Simulation summary

Q: What does r2SCAN give for Cs3Au2O4 [C2]?
A: The electron effective mass is 7.80 electron masses.

Task: estimate the TASK result for InMgRbCl6 [P312, trigonal].
Answer: electron effective mass 1.80 electron masses

Q: What does r2SCAN+U give for U4ThO10 [C2, monoclinic]?
A: The electron effective mass is 18.00 electron masses.

Q: What does r2SCAN+U give for Fe2O5Te [P21/c, monoclinic]?
A: The electron effective mass is 8.40 electron masses.

Task: estimate the r2SCAN result for Ag2InBiCl6 [R3] (remark: doubtful).
Answer: electron effective mass 2.88 electron masses

Q: What does r2SCAN+U give for TiVP2O8 [P1, triclinic]?
A: The electron effective mass is 33.00 electron masses.

Q: What does r2SCAN give for Mg3Be4S3Te4 [R3m] (remark: doubtful)?
A: The electron effective mass is 0.41 electron masses.

Task: estimate the r2SCAN+rVV10 result for Cs3Pr2SmTe6 [C2/m].
Answer: electron effective mass 0.47 electron masses

Q: What does r2SCAN+rVV10 give for TaF5 [Pnma, orthorhombic]?
A: The electron effective mass is 5.00 electron masses.

Task: estimate the r2SCAN+D3(BJ)-ATM result for ScLuY2O6 [P21/c, monoclinic] (remark: doubtful).
Answer: electron effective mass 2.66 electron masses

Q: What does r2SCAN give for Cu2PuO10P2 [C2/m, monoclinic]?
A: The electron effective mass is 8.20 electron masses.

Q: What does r2SCAN give for RhThP [F-43m, cubic]?
A: The electron effective mass is 0.33 electron masses.